{"compound": "CsHoHgTe3", "space_group": "#63", "method": "DFT-HSE06", "remark": "4f levels left out", "theoretical electronic band gap [eV]": 1.7}
{"compound": "SrBC2", "space_group": "#14", "method": "DFT-HSE06", "theoretical electronic band gap [eV]": 1.2}
{"compound": "Sb2Ga2P3As", "space_group": "P3m1", "method": "TASK", "theoretical electronic band gap [eV]": 0.0}
{"compound": "Zr2RuIn", "space_group": "#123", "system": "under 16 GPa", "method": "DFT-HSE06", "theoretical electronic band gap [eV]": 0.0}